Task: estimate the PET-MAD-S 1.6 (machine-learned potential) result for CuCdAlSe3 (space group Cm).
Answer: VRH shear modulus G 21.97 GPa, Young's modulus (Voigt–Reuss–Hill average) 58.61 GPa, VRH Poisson's ratio 0.334, polycrystalline longitudinal sound velocity 4.152 km s⁻¹, S-wave velocity of the polycrystalline material 2.073 km s⁻¹ and Debye temperature Θ_D from the average sound velocity 240.7 K